Task: estimate the GGA-PBEsol result for TiTa2Ru3 (P4/mmm, #123).
Answer: volume of the conventional unit cell (6 atoms) 90.09 Å³

Q: What does GGA-PBEsol give for Al4As3Sb (P-4m2, #115)?
A: The cell volume V is 195.2 Å³ and the number of formula units Z is 1.

Task: estimate the HSE06+D3 result for MnP-type NiSi (Pnma).
Answer: cell volume V 90.32 Å³ and number of formula units Z 4

Q: What does HSE give for CsCuF4 (P4/mmm, #123)?
A: The unit-cell volume (6 atoms) is 96.90 Å³.

Q: What does r²SCAN+rVV10 give for Cs2Li2TiSe4 (C222, #21)?
A: The unit cell volume is 536.2 Å³ and the number of formula units Z is 2.

Q: What does r²SCAN give for Ti6VRh5 (Immm, #71)?
A: The unit cell volume is 350.6 Å³, the number of atoms in the cell is 24 and the volume per atom is 14.61 Å³.

Task: estimate the r²SCAN+rVV10 result for Be(NO3)F (I212121).
Answer: cell volume V 364.1 Å³, number of formula units Z 4 and volume per atom 15.17 Å³

Task: estimate the r²SCAN+rVV10 result for Ba2NiZn (R3m, #160).
Answer: unit-cell volume (hexagonal axes) 415.3 Å³ and number of atoms in the cell 12

Task: estimate the rev-vdW-DF2 result for IrTeBr (C2/m, #12).
Answer: unit cell volume 301.9 Å³ and number of atoms in the cell 12

Q: What does HSE give for Na2TaNbO6 (Imm2, #44)?
A: The unit cell volume is 245.4 Å³ and the number of formula units Z is 2.

Task: estimate the r²SCAN result for Au3Cd (Pm-3m, #221).
Answer: unit cell volume (4 atoms) 72.08 Å³

Task: estimate the revTPSS result for Ni6Zn2C (Fm-3m).
Answer: unit cell volume 372.2 Å³ and number of atoms in the cell 36

Q: What does r²SCAN give for tetragonal BaO2 (I4/mmm)?
A: The cell volume is 99.51 Å³ and the number of atoms in the cell is 6.

Task: estimate the GGA-PBEsol result for fergusonite YNbO4 (C2/c).
Answer: volume of the unit cell (Z = 4) 290.0 Å³

Q: What does r²SCAN give for Zr2Al (I4/mcm, #140)?
A: The unit cell volume (12 atoms) is 252.2 Å³ and the volume per atom is 21.02 Å³.

Task: estimate the r²SCAN+D4 result for MgZn4 (I4/m, #87).
Answer: unit cell volume 152.4 Å³ and number of atoms in the cell 10